Crystal; Space group; System; Theory; Remark; Result; experiment
SrAuIn2; No. 11; -; r2SCAN; -; "number of 5d electrons per gold atom in filled states 9.7; gold 5d band centre (filled states only, Fermi level at zero) -4.90 eV; number of 5s electrons per indium atom in filled states 1.3; indium 5s band centre (filled states only, Fermi level at zero) -5.57 eV; number of 5p electrons per indium atom in filled states 2.5; indium 5p band centre (filled states only, Fermi level at zero) -2.45 eV"; -
K4ZnSb2; R-3m; +1% biaxial strain in the (10-10) plane; r2SCAN; -; lowest optical-branch frequency at the BZ center (negative for an imaginary mode) 26.92 cm-1; -
GaAl3P4; Pmm2; neutral Ga vacancy, under -0.75% of biaxial strain in the (100) plane ({110} on the underlying cubic axes), 32-atom cell; PBEsol; -; "mean radial displacement of the defect's first coordination shell (positive outward) -0.136 angstrom; maximum displacement of a host atom from its unrelaxed position 0.163 angstrom"; -
ScWRh6; P4/mmm; -; r2SCAN; -; product of resistivity and electron mean free path along the least favourable axis 10.4 ×10⁻¹⁶ Ω m²; -
GeTe2; Fdd2; -; r2SCAN; -; "κ_ph,a (300 K, r2SCAN BTE) 0.27 W/m-K; lattice thermal conductivity along the b axis at 300 K (BTE, r2SCAN) 0.24 W/m-K; lattice thermal conductivity along the c axis at 300 K (BTE, r2SCAN) 0.13 W/m-K; Λ at κ_cum/κ_L = 0.5 (r2SCAN phonon BTE, 300 K) 1.9 nm; lattice contribution to the thermal conductivity at 300 K (directional average, single isotope per element, r2SCAN + BTE) 0.21 W/m-K; 4-phonon to total scattering rate ratio for heat-carrying modes (phonon BTE, r2SCAN, 300 K) 22.7 %"; -
BaPdPtGa2; No. 129; -; r2SCAN; -; N(E_F) 0.54 per eV per atom; -
C16H22Br6F2P2Sn; P-1; -; DD-PBE0; -; theoretical energy band gap 3.73 eV; -
Sr4SbAsI2; No. 10; -; r2SCAN+rVV10; -; "electron DOS mass m_de 0.84 mₑ; effective density of states in the conduction band at 300 K 1.9e+19 cm^-3; CB1–CB2 separation 0.01 eV; m_h* 1.1 mₑ; effective hole mass for density of states calculations 1.9 mₑ; effective density of states in the valence band at 300 K 6.5e+19 cm^-3"; -
ZnTiWO6; No. 163; -; HSE06; -; theoretical energy band gap 4.10 eV; -
wurtzite-stannite Cu2HgGeS4; Pmn21; La on Hg's site; HSE06; -; "(0/+) level relative to the valence band maximum 1.18 eV; (0/+) level's depth below the conduction band minimum 0.01 eV"; -
Ca3GaO; No. 221; -; r2SCAN+rVV10; -; "highest magnetic moment on any atom 0.22 μ_B; saturation magnetic polarisation J_s 0.00 T; unsigned degree of spin polarisation at E_F 0.00 %; ferromagnetic stabilization energy relative to the lowest competing magnetic order -12 meV per magnetic atom"; -
CrFe2Ir3; No. 65; 193Ir Mössbauer resonance; r2SCAN; -; average isomer shift relative to Ir metal 0.67 mm/s; -
Pt2Se3S; No. 164; at 600 K; r2SCAN+rVV10; -; "κ_L ∥ a (within one 100 nm grain) 14 W/m-K; single-grain lattice thermal conductivity κ_l (b axis, 100 nm grain) 14 W/m-K; lattice thermal conductivity along the c axis within a single 100 nm grain 0.78 W/m-K"; -
silicon carbide (SiC); No. 62; -; r2SCAN; -; "elastic shear modulus 186 GPa; elastic modulus (E) 435 GPa"; "SiC (6H, P63mc): Young's modulus = 448 GPa; SiC (phase not stated): shear modulus = 168 GPa (298 K)"
Sc4AlSnN2; No. 187; -; r2SCAN; -; "optical absorption per unit volume of a small spherical particle in water between 400 and 700 nm 20 μm²/μm³; optical absorption per unit volume of a small spherical particle in water between 700 and 1350 nm 5.4 μm²/μm³"; -
ZnPSeS2; No. 12; -; r2SCAN+rVV10; -; "electric field gradient V_zz at Se 43.0 ×10²¹ V/m²; selenium electric field gradient (EFG) asymmetry parameter 0.10; electric field gradient V_zz at S 17.7 ×10²¹ V/m²; sulfur electric field gradient (EFG) asymmetry parameter 0.07; S quadrupolar coupling constant C_Q (absolute value) 29.7 MHz; highest-frequency S NQR line 14.9 MHz"; -
Ni2CuAl; No. 65; -; r2SCAN; -; "perceptual lightness L* 81; color coordinate a* 2; CIELAB b* 6; CIELAB chroma 6"; -
Y3Fe8Co; No. 166; -; r2SCAN; -; "free-carrier plasma frequency 2.96 eV; Fermi-surface rms average of v_F 3.43 ×10⁵ m/s; ρ·λ 22.5 ×10⁻¹⁶ Ω m²; smallest principal plasma frequency 2.23 eV; maximum plasma frequency 3.27 eV; product of resistivity and electron mean free path along the most favourable axis 19.0 ×10⁻¹⁶ Ω m²"; -
dicopper trioxide (Cu2O3); No. 43; conduction electrons; r2SCAN+SOC; The undoped crystal's own electrons and holes change the coefficient by 10 μV/K or more up to 10¹⁸ per cm³ at 300 K, up to 10²⁰ at 600 K and up to 10²⁰ at 900 K, and the second set's often at heavier doping and lower temperature too. Those values hang on the gap, and on giving electrons and holes the same relaxation time. r2SCAN usually makes a gap too narrow. HSE06 gives these bands a gap of 1.52 eV; "Seebeck coefficient at 300 K and a carrier concentration of 1e+18 cm⁻³ -619 uV/K; Seebeck coefficient at 300 K and a carrier concentration of 1e+19 cm⁻³ -432 uV/K; Seebeck coefficient at 300 K and a carrier concentration of 1e+20 cm⁻³ -238 uV/K; Seebeck coefficient at 300 K and a carrier concentration of 1e+21 cm⁻³ -74 uV/K"; -
In(101) on BaF2(111) (fluorite structure); -; -; r2SCAN+rVV10 with HSE06 band edges; -; Schottky barrier Φ_n 2.97 eV; -
SrPt2ZnMg; No. 119; -; r2SCAN; -; "ab-plane electron-phonon resistivity at 300 K 14.02 micro-ohm cm; c-axis resistivity due to electron-phonon scattering at 300 K 7.753 micro-ohm cm; total EPC strength λ 0.230; electron mean free path (EMFP) at 300 K 15.39 nm"; -
glassy silicon-tellurium (22 at.% Si and 78 at.% Te); -; -; r2SCAN with HSE06's shift; a learned potential made the glass; n(1550 nm) 3.463; -
Bi2MoO6; Pca21; -; r2SCAN; -; "elastic constant C44 54.4 GPa; elastic constant C55 33.9 GPa; elastic constant C66 66.6 GPa"; -
ScMnGa5; No. 123; -; r2SCAN+SOC; -; "orbital moment μ_L of Sc for spins parallel to the c axis -0.002 μ_B; orbital moment per Sc atom (M ∥ a) -0.003 μ_B"; -